Computed values

CuAgZnSiSe4 (I-4) by DFT (r2SCAN) -> unit cell volume (16 atoms) 361.7 Å³
cesium magnesium bromide (P63/mmc) by SCAN -> unit cell volume 326.7 Å³, number of atoms in the cell 10, volume per atom 32.67 Å³
Mg2ZnCd3SSe5 (P3m1) by DFT (PBE) -> unit cell volume (12 atoms) 325.9 Å³, volume per atom 27.16 Å³
Rb2InBr5 (P4/mmm) by DFT (PBEsol) -> unit cell volume (Z = 1) 304.1 Å³, volume per atom 38.01 Å³
Pt3Cd (P4/mmm) by SevenNet-l3i5 (machine-learned potential) -> unit cell volume 66.82 Å³, number of atoms in the cell 4
TaPt3 (P21/m) by DFT (PBEsol) -> unit cell volume 245.9 Å³, number of atoms in the cell 16, volume per atom 15.37 Å³
NbMo5Pt2 (P-4m2) by DFT (r2SCAN) -> unit cell volume (Z = 1) 126.5 Å³
Pd2GeSi (Pmc21) by PET-OMat-S (machine-learned potential) -> unit cell volume 126.9 Å³, number of formula units Z 2